potassium metagallate (KGaO2) (space group #33) by GGA-PBE => magnetic moment 0.0 μB/atom
BaZnSi (space group P63/mmc) by GGA-PBE => magnetic moment 0.0 μB/atom
InY2H2 (space group #139) by r²SCAN => magnetic moment 0.0 μB/atom
Bi2ErO4Cl (space group #123) by GGA-PBE (remark: 4f moments left out) => magnetic moment 0.0 μB/atom
K4Ag2O (space group I4/mmm) by r²SCAN+rVV10 => magnetic moment 0.0 μB/atom
MnPbI4 (space group #10) by r²SCAN+U+rVV10 => magnetic moment 0.0 μB/atom
CeCl2F6 (space group #2) by r²SCAN+rVV10 => magnetic moment 0.0 μB/atom
HfRh6Si3P (space group P-6m2) by r²SCAN => magnetic moment 0.0 μB/atom
NbTaBaO6 (space group #99) by r²SCAN => magnetic moment 0.0 μB/atom
Hg3OCl (space group #2) by r²SCAN+rVV10 => magnetic moment 0.0 μB/atom
CdPbSe2 (space group #166) by r²SCAN+rVV10 => magnetic moment 0.0 μB/atom
In2Au4Sr (space group #139) by r²SCAN => magnetic moment 0.0 μB/atom
NiCa2O4 (space group #55) by r²SCAN+U => magnetic moment 0.0 μB/atom
BaCaTi2N4 (space group P4mm) by r²SCAN => magnetic moment 0.0 μB/atom
Ga3InMg2 (space group #65) by r²SCAN => magnetic moment 0.0 μB/atom
Nb2CSe2 (space group #166) by r²SCAN+D4 => magnetic moment 0.0 μB/atom